DFT results

Li5NBr2 (#71), temp. 300 K by r2SCAN meta-GGA → lattice contribution to the thermal conductivity 2.2 W/(m K), isotopically pure κ_ph 2.2 W/(m K), κ_lat (grain size 100 nm) 1.7 W/(m K), phonon thermal diffusivity 1.1 mm²/s, C_V per unit volume 1.98 MJ/(m³ K), heat-capacity-weighted anharmonic linewidth-to-frequency ratio in percent 7.5
MnSnTeO6 (#163), temp. 300 K by r²SCAN+U → lattice contribution to the thermal conductivity 7.8 W/(m K), isotopically pure κ_ph 7.9 W/(m K), κ_lat (grain size 100 nm) 5.0 W/(m K), phonon thermal diffusivity 3.1 mm²/s, C_V per unit volume 2.51 MJ/(m³ K), heat-capacity-weighted anharmonic linewidth-to-frequency ratio in percent 1.3
trigonal elemental selenium, temp. 300 K by r²SCAN+rVV10 → lattice thermal conductivity along the a axis 1.0 W/(m K), phonon thermal conductivity along b 1.0 W/(m K), κ_lat (c axis) 5.0 W/(m K) [lab value: thermal conductivity = 1.31 W/(m K) (gray (trigonal), in the basal plane, 298 K), thermal conductivity = 4.52 W/(m K) (gray, along c, 300 K)]
NaBa3TaS6 (#167), temp. 300 K by r²SCAN+rVV10 → lattice thermal conductivity along the a axis 1.7 W/(m K), phonon thermal conductivity along b 1.7 W/(m K), κ_lat (c axis) 1.7 W/(m K)
K2Ni3S4 (Fddd), at 300 K by r2SCAN meta-GGA → lattice thermal conductivity along the a axis 3.1 W/(m K), phonon thermal conductivity along b 3.2 W/(m K), κ_lat (c axis) 0.43 W/(m K)
SrScSi4N7 (#186), temp. 300 K by r2SCAN meta-GGA → lattice contribution to the thermal conductivity 12 W/(m K), isotopically pure κ_ph 12 W/(m K), κ_lat (grain size 100 nm) 7.0 W/(m K), phonon thermal diffusivity 5.2 mm²/s, C_V per unit volume 2.28 MJ/(m³ K), heat-capacity-weighted anharmonic linewidth-to-frequency ratio in percent 0.74
Ga-1212 Sr2EuCu2GaO7, temp. 300 K by r2SCAN meta-GGA → lattice thermal conductivity along the a axis 2.5 W/(m K), phonon thermal conductivity along b 3.6 W/(m K), κ_lat (c axis) 4.2 W/(m K)
wollastonite-2M (monocalcium silicate), temp. 300 K by r2SCAN meta-GGA → lattice contribution to the thermal conductivity 4.5 W/(m K), isotopically pure κ_ph 4.6 W/(m K), κ_lat (grain size 100 nm) 3.2 W/(m K), phonon thermal diffusivity 2.1 mm²/s, C_V per unit volume 2.13 MJ/(m³ K), heat-capacity-weighted anharmonic linewidth-to-frequency ratio in percent 2.0 [lab value: CaSiO3 (wollastonite, P-1): thermal conductivity = 2.6 W/(m K) (ceramic)]
Sr2H3I (P-3m1), at 300 K by r2SCAN meta-GGA → lattice contribution to the thermal conductivity 2.0 W/(m K), isotopically pure κ_ph 2.0 W/(m K), κ_lat (grain size 100 nm) 1.7 W/(m K), phonon thermal diffusivity 1.4 mm²/s, C_V per unit volume 1.40 MJ/(m³ K), heat-capacity-weighted anharmonic linewidth-to-frequency ratio in percent 5.1
Ba3Sr3As4P2 (#189), temp. 600 K by r²SCAN+rVV10 → lattice contribution to the thermal conductivity 1.4 W/(m K), isotopically pure κ_ph 1.4 W/(m K), κ_lat (grain size 100 nm) 1.1 W/(m K), phonon thermal diffusivity 1.1 mm²/s, C_V per unit volume 1.27 MJ/(m³ K), heat-capacity-weighted anharmonic linewidth-to-frequency ratio in percent 4.4
MnRuSe2 (P-4m2), at 600 K by r²SCAN+rVV10 (remark: metallic, and in good metals electrons carry most of the heat; the lattice part leaves out scattering by electrons, so may be too high) → lattice contribution to the thermal conductivity 4.4 W/(m K), isotopically pure κ_ph 4.4 W/(m K), κ_lat (grain size 100 nm) 3.1 W/(m K), phonon thermal diffusivity 2.2 mm²/s, C_V per unit volume 1.99 MJ/(m³ K), heat-capacity-weighted anharmonic linewidth-to-frequency ratio in percent 2.4
VPt8 (I4/mmm), at 600 K by r2SCAN meta-GGA (remark: metallic, and in good metals electrons carry most of the heat; the lattice part leaves out scattering by electrons, so may be too high) → lattice contribution to the thermal conductivity 2.1 W/(m K), isotopically pure κ_ph 2.1 W/(m K), κ_lat (grain size 100 nm) 1.9 W/(m K), phonon thermal diffusivity 0.78 mm²/s, C_V per unit volume 2.74 MJ/(m³ K), heat-capacity-weighted anharmonic linewidth-to-frequency ratio in percent 3.6